According to r2SCAN+rVV10 with HSE06 band edges, a film of Ir(100) on LiH(100), lattice match 2 (remark: this method failed a lab check: a barrier's change between two metals on one substrate) has a Schottky barrier Φn of 0.234 eV and a Schottky barrier Φp of 3.73 eV. At the r2SCAN+rVV10 with HSE06 band edges level, a film of MgAg(100) on CaS(100) (remark: this method failed a lab check: a barrier's change between two metals on one substrate) shows a Schottky barrier Φn of 0.973 eV and a Schottky barrier Φp of 2.42 eV. At the r2SCAN+rVV10 with HSE06 band edges level, Fm-3m InTe(110) on Pmmm KAuO2(011) (remark: this method failed a lab check: a barrier's change between two metals on one substrate) shows a Schottky barrier Φn of 0.562 eV and a Schottky barrier Φp of 2.34 eV. At the r2SCAN+rVV10 with HSE06 band edges level, a film of LaCu2(10-11) on ZnO(10-10) (remark: this method failed a lab check: a barrier's change between two metals on one substrate) shows a Schottky barrier Φn of -0.0822 eV and a Schottky barrier Φp of 2.60 eV. According to r2SCAN with HSE06 band edges, NiZn/3C-SiC(001) (remark: this method failed its lab check) has a Schottky barrier Φn of 0.56 eV and a Schottky barrier Φp of 1.66 eV. At the r2SCAN+rVV10 with HSE06 band edges level, a Pb(001)/CaF2(110) stack shows a Schottky barrier Φn of 4.43 eV. At the r2SCAN with HSE06 band edges level, Y5Si3/InAlAs2(001) (remark: this method failed its lab check) shows a Schottky barrier Φn of 0.35 eV and a Schottky barrier Φp of 1.01 eV. According to r2SCAN with HSE06 band edges, NbIr3/Ge(001) (remark: this method failed its lab check) has a Schottky barrier Φn of 0.51 eV and a Schottky barrier Φp of 0.14 eV. At the r2SCAN+rVV10 with HSE06 band edges level, Pmmn Ag3Sn(001) on R-3m RbHoSe2(10-14) (remark: this method failed a lab check: a barrier's change between two metals on one substrate; 4f levels left out) shows a Schottky barrier Φn of 0.91 eV and a Schottky barrier Φp of 1.65 eV. According to r2SCAN with HSE06 band edges, Mo/AlP(110) (remark: this method failed a lab check: a barrier's change between two contacts on one III–V crystal; this method failed a lab check: a barrier's change between two nitrides or other such compounds on Si or Ge) has a Schottky barrier Φn of 0.547 eV and a Schottky barrier Φp of 1.71 eV. At the r2SCAN with HSE06 band edges level, PtAl2/β-Ga2O3(100) (remark: this method failed its lab check) shows a Schottky barrier Φn of 0.05 eV and a Schottky barrier Φp of 4.13 eV. According to r2SCAN with hybrid band edges, the amorphous Nd0.7Hf0.3O1.65/GaN interface (remark: a learned potential made the glass; this method failed a lab check: barrier for electrons; 4f levels left out) has a CBO (Nd0.7Hf0.3O1.65 − GaN) of 1.806 eV.